monoclinic C2H10N2O8P2Zn2 [C2/c] / r²SCAN+rVV10 / modulus of elasticity in shear 21.4 GPa / Young modulus 54.0 GPa / Poisson's coefficient ν 0.26 / ρ 2.71 g/cm³ / bulk modulus (K) 35.3 GPa / universal elastic anisotropy index 0.92
triclinic ZnGa6Sn [P-1] / r2SCAN meta-GGA / bulk modulus B0 59 GPa
monoclinic KCrP2S7 [C2] / r2SCAN meta-GGA (remark: without LO-TO splitting) / highest-frequency Γ mode without LO–TO splitting 597 cm⁻¹
triclinic MnSb2F12 [P-1] / r²SCAN+U+rVV10 / stiffness coefficient c44 17.9 GPa / stiffness coefficient c55 20.4 GPa / stiffness coefficient c66 12.9 GPa / stiffness coefficient c14 -5.2 GPa / stiffness coefficient c15 -1.2 GPa / stiffness coefficient c16 0.3 GPa
hexagonal CaPd6Ge4 [P-6m2] / r2SCAN meta-GGA / Fermi-level DOS projected onto Ca 3d orbitals (per eV per Ca atom) 0.32 / Fermi-level DOS projected onto Pd 4d orbitals (per eV per Pd atom) 0.18 / Fermi-level DOS projected onto Ge 4s orbitals (per eV per Ge atom) 0.033 / Fermi-level DOS projected onto Ge 4p orbitals (per eV per Ge atom) 0.35
alpha-NbPd3, [110], [001] shear strain component = +5.4% / HSE06 hybrid DFT / lowest optical phonon frequency at Γ (imaginary shown as negative) 130.2 cm⁻¹
Hg2BeTe3 [Cmc21] / HSE06 with spin-orbit coupling where it matters, at 300 K / density of states effective mass of holes calculated with the HSE06 hybrid functional 0.33 mₑ
orthorhombic BaZrO3 [Imma], n-type carriers / r²SCAN with spin–orbit coupling / maximum S²σ/τ at 300 K 13 ×10¹⁰ W/(m K² s) / maximum S²σ/τ at 600 K 42 ×10¹⁰ W/(m K² s) / maximum S²σ/τ at 900 K 80 ×10¹⁰ W/(m K² s)
CuNb(PO4)2 [P21/m] / r2SCAN meta-GGA / constant-volume specific heat capacity at 298 K 0.571 J g⁻¹ K⁻¹
orthorhombic KLi2F3 [Immm], -1.6% isotropic strain within the (010) plane / HSE06 hybrid DFT (remark: without LO-TO splitting) / highest-frequency Γ mode without LO–TO splitting 501 cm⁻¹
InSe(0001) [P-6m2] deposited on trigonal InSiTe3(0001) / r²SCAN+rVV10 / interfacial work of separation 0.27 J/m^2 / shortest film–substrate distance 3.91 angstrom / interfacial dipole shift 0.10 eV
Ti4NiZn [P4/mmm], (110) surface, 8.4 Å film / SevenNet-0 (machine-learned potential) / surface formation energy 1.7 J/m^2